First-principles data

Within r2SCAN+rVV10, Cs5BrF4 in No. 12 is found to have a formation energy of -2.70 eV/atom.
Within r2SCAN+rVV10, amorphous aluminum hafnium lanthanum oxide (Al0.67Hf0.27La0.06O1.635) (remark: a learned potential made the glass) is found to have a gravimetric density of 5.454 g/cm^3, an E-modulus of 140.026 GPa, a mean coordination of the cations of 5.213, a mean bond length of 1.961 Å and a ΔE_form of -3.399 eV/atom.
Within r2SCAN+U, NiRhF6 in No. 225 is found to have a net magnetic moment μ of 0.38 μ_B/atom.
The (10-12) face of VRu3Ge2 in No. 164 was studied in r2SCAN, where its workfunction equals 4.64 eV.
Cd3Zn5S6Se2 in P3m1 was studied in MACE-MPA-0 (machine-learned potential), where its K0 equals 56 GPa.
Within r2SCAN+U, Na2LiCeCl6 in P21/c is found to have a V/N of 24.7 Å3/atom.
gamma''-NbNi3 was studied in r2SCAN, where its Fermi-level DOS projected onto Nb 4d orbitals (per eV per Nb atom) equals 0.52 and its Fermi-level DOS projected onto Ni 3d orbitals (per eV per Ni atom) equals 0.25.
Ta4Ir5In in Pmmm was studied in r2SCAN, where its ε2^inter(0.5 eV) equals 58, its ε2^inter(0.75 eV) equals 34, its ε2^inter(1 eV) equals 26, its ε2^inter(1.25 eV) equals 18, its ε2^inter(1.5 eV) equals 16 and its ε2^inter(2 eV) equals 20.
Within r2SCAN, the (321) surface of Mo2Si in I4/mcm is found to have a γ_surf of 2.68 J m-2.
P63/mmc AuSn(10-11) on P42/mnm SnO2(100), fit 2 was studied in r2SCAN+rVV10, where its shortest nearest-neighbor distance across the interface equals 2.11 Å and its interfacial dipole equals -1.72 eV.
Within WC, MgZn5S6 in P3m1 is found to have an electron effective mass of 0.17 mₑ.
Within r2SCAN with HSE06's shift, amorphous Te-As-S (27 at.% As and 8 at.% S, balance Te) (remark: a learned potential made the glass; this method failed a lab check: Tauc gap, between like materials) is found to have a computed Tauc gap energy ET of 0.730 eV.
Hf2Au3 in No. 139 was studied in r2SCAN, where its ε2^inter(0.5 eV) equals 34, its ε2^inter(0.75 eV) equals 27, its ε2^inter(1 eV) equals 25, its ε2^inter(1.25 eV) equals 24, its ε2^inter(1.5 eV) equals 24 and its ε2^inter(2 eV) equals 17.
Ni12GaSb3 in No. 123 was studied in r2SCAN, where its Fermi-level DOS projected onto Ni 3d orbitals (per eV per Ni atom) equals 0.57, its Fermi-level DOS projected onto Ga 4s orbitals (per eV per Ga atom) equals 0.012, its Fermi-level DOS projected onto Ga 4p orbitals (per eV per Ga atom) equals 0.12, its Fermi-level DOS projected onto Sb 5s orbitals (per eV per Sb atom) equals 0.014 and its Fermi-level DOS projected onto Sb 5p orbitals (per eV per Sb atom) equals 0.39.
Within r2SCAN, Pt2Au2Zn3 in No. 12 is found to have a V/N of 16.1 Å3/atom.
Within r2SCAN + SOC, electrons in 4H-silicon carbide is found to have a maximum power factor per unit relaxation time (PF/τ) at 300 K of 13 ×10¹⁰ W/(m K² s), a maximum power factor per unit relaxation time (PF/τ) at 600 K of 44 ×10¹⁰ W/(m K² s) and a maximum power factor per unit relaxation time (PF/τ) at 900 K of 83 ×10¹⁰ W/(m K² s).
The (001) surface of Zn5TeSe4 in I-4m2 (ending in half a plane of Zn over Se, Zn, Se, Zn, Se, Zn and Te, from the bulk band edges) was studied in r2SCAN, where its surface electron affinity equals 3.81 eV.
The (001) face of NiV2O6 (nickel metavanadate) in No. 15 (5.3 Å thick film) was studied in PBEsol, where its valence band maximum below the vacuum level equals 7.41 eV.
Within r2SCAN, Ti3MoGa4 in No. 31 is found to have an unscreened Drude plasma frequency ħω_p of 2.32 eV, a lowest bare plasma energy over all polarisations of 2.20 eV, an energy of the lowest-lying plasmon of 17.45 eV, a percentage of solar radiation absorbed by an opaque slab of 45 %, a daylight transmission at 10 nm thickness of 21 % and a width of the energy range where the principal components of Re ε differ in sign of 0.00 eV.
Within r2SCAN shifted to the HSE06 gap, Nd2MgRuO6 in No. 14 is found to have a n(0) of 2.32, a high-frequency dielectric constant ε∞ of 5.39, a 589 nm refractive index of 3.11, an optical anisotropy Δn in the long-wavelength limit of 0.104, a birefringence at a wavelength of 589 nm of 1.652 and a direct absorption edge (α = 1 μm⁻¹) of 1.92 eV.
GaBr2F in Pnna was studied in r2SCAN+rVV10, where its nearest-neighbour Ga–F distance equals 1.89 Å and its nearest-neighbour Ga–Br distance equals 2.25 Å.
spinel ZnSc2O4 (300 K) was studied in r2SCAN, where its median mean free path of heat carriers equals 95 nm, its median group speed of heat-conducting phonon modes equals 3.9 km s⁻¹ and its thermal-conductivity-weighted median phonon lifetime equals 23 ps.
LaCr2CmO6 in No. 26 was studied in r2SCAN+U, where its V/N equals 11.7 Å3/atom.
Sr2NiPd4Ge3 in No. 115 was studied in r2SCAN, where its Fermi-level DOS projected onto Sr 4d orbitals (per eV per Sr atom) equals 0.37, its Fermi-level DOS projected onto Ni 3d orbitals (per eV per Ni atom) equals 1.16, its Fermi-level DOS projected onto Pd 4d orbitals (per eV per Pd atom) equals 0.30, its Fermi-level DOS projected onto Ge 4s orbitals (per eV per Ge atom) equals 0.044 and its Fermi-level DOS projected onto Ge 4p orbitals (per eV per Ge atom) equals 0.58.
Within r2SCAN, Sr2MnPt3Sn4 in No. 115 is found to have a net magnetization of 0.19 T and a spin polarization at the Fermi level of 4 %.
Sr2Ag3Zn4Sn in P-4m2 was studied in r2SCAN, where its second-order elastic constant C11 equals 82.8 GPa, its second-order elastic constant C12 equals 32.4 GPa, its second-order elastic constant C13 equals 53.3 GPa, its second-order elastic constant C33 equals 80.4 GPa, its second-order elastic constant C44 equals 15.6 GPa and its second-order elastic constant C66 equals 10.7 GPa.
Electrons in Sc2GeO5 in No. 15 was studied in HSE06 + SOC, where its thermoelectric power (TEP) at 600 K with doping of 1e+18 per cubic centimetre equals -547 μV/K, its thermoelectric power (TEP) at 600 K with doping of 1e+19 per cubic centimetre equals -351 μV/K and its thermoelectric power (TEP) at 600 K with doping of 1e+20 per cubic centimetre equals -169 μV/K.
Y2PdAg in No. 123 (-1% biaxial strain parallel to (110)) was studied in r2SCAN, where its lowest q = 0 optical phonon frequency ν_opt (minus sign if imaginary) equals 79.71 cm-1.
Y8C3O in No. 166 was studied in r2SCAN+rVV10, where its energy of exfoliation equals 121.5 meV/Å², its layer exfoliation energy (ΔE_exf) equals 447 meV per atom, its monolayer density of states at the Fermi level equals 0.72 per eV per atom, its work function of the layer equals 3.71 eV and its M_tot (monolayer) equals 1.74 μB per formula unit.
CaZn(SO4)2 in No. 147 was studied in r2SCAN, where its nearest-neighbour S–O distance equals 1.47 Å, its nearest-neighbour Zn–O distance equals 2.06 Å and its nearest-neighbour Ca–O distance equals 2.57 Å.
high-temperature LiTa3O8 in No. 51 was studied in r2SCAN, where its E_coh with spin-orbit coupling equals 6.91 eV/atom.
C4H4BrCuO4PS in P21/c was studied in r2SCAN+rVV10 shifted to the HSE06 gap, where its direct absorption edge (α = 1 μm⁻¹) equals 3.42 eV, its computed optical absorption onset relative to Eg equals 0.14 eV, its α_direct at λ = 589 nm equals 0.00 per μm and its ideal PCE at 0.5 μm absorber thickness (direct transitions only) equals 1.7 %.